crystal, space group, method, result
Lu2IrGe2, C2/m, DFT (r2SCAN), cell volume 390.6 Å³; number of formula units Z 4
KLi2LaI6, R3, DFT-PBEsol, cell volume (hexagonal axes) 1116 Å³; number of atoms in the cell 30
Bi2MgCdZnBr12, P312, DFT (r2SCAN), cell volume 546.9 Å³; number of atoms in the cell 17
HgZn4Se2Te3, R3m, hybrid DFT (HSE06), cell volume (hexagonal axes) 834.0 Å³; number of formula units Z 3; volume per atom 27.80 Å³
GdC2, I4/mmm, LAK, cell volume 89.70 Å³; number of formula units Z 2
Zn5InGaO8, P2_1/m, DFT (r2SCAN), cell volume (30 atoms) 354.3 Å³; volume per atom 11.81 Å³
NbGe2, P6222, revTPSS, cell volume 142.7 Å³; number of formula units Z 3; volume per atom 15.85 Å³
ZnAs, P-1, DFT (LDA), cell volume 78.52 Å³; number of formula units Z 2; volume per atom 19.63 Å³
Sr3Mg4Y, P4/mmm, SevenNet-l3i5 (machine-learned potential), cell volume 274.4 Å³; number of formula units Z 1; volume per atom 34.30 Å³
FeSi-type CoSi, -, DFT-PBEsol, cell volume (8 atoms) 84.40 Å³
Sn2Si2Ge3C, Fmm2, DFT-PBE, cell volume 697.2 Å³; number of atoms in the cell 32
LuCoC2, Amm2, RPBE, cell volume 94.08 Å³; number of atoms in the cell 8; volume per atom 11.76 Å³
YZn2Si, Amm2, DFT (r2SCAN), cell volume 286.2 Å³; number of formula units Z 4
MgMnTeSe, Pmm2, SCAN+rVV10, cell volume (Z = 1) 114.8 Å³
AlBr3, P2_1/c, r²SCAN0, cell volume 567.4 Å³; number of atoms in the cell 16
In2SbSe5, Pm, r²SCAN+rVV10, cell volume (Z = 8) 1759 Å³
TiNF, F-43m, rSCAN, cell volume 117.0 Å³; number of atoms in the cell 12; volume per atom 9.746 Å³
CuGePTe, R3m, hybrid DFT (HSE06), cell volume (hexagonal axes) 277.1 Å³; number of formula units Z 3; volume per atom 23.09 Å³
V4TiC4, I4/m, hybrid DFT (HSE06), cell volume 178.0 Å³; number of atoms in the cell 18
GeSn3Te3Se, Amm2, hybrid DFT (HSE06), cell volume 486.7 Å³; number of formula units Z 2; volume per atom 30.42 Å³
In5GaP6, Cm, DFT-PBE, cell volume 610.6 Å³; number of formula units Z 2
MgHfIrAl, F-43m, DFT-PBEsol, cell volume 263.5 Å³; number of atoms in the cell 16
AlCu, Fd-3m, EAM (force field), cell volume 461.4 Å³; number of formula units Z 16; volume per atom 14.42 Å³
CaO2, Cmcm, DFT-PBEsol, cell volume 166.8 Å³; number of formula units Z 4